Computed values

Fe2MnGeN (I4/mcm)
functional: DFT (r2SCAN)
total spin moment per formula unit: 5.99 μB